With r²SCAN+rVV10, we obtain for P-3m1 Mg3Sb2(0001) on I4/mcm BaTe2(101) an ideal work of separation of 0.94 J/m^2, a shortest interfacial contact distance of 2.75 Å and an interface dipole (ID) of -0.61 eV.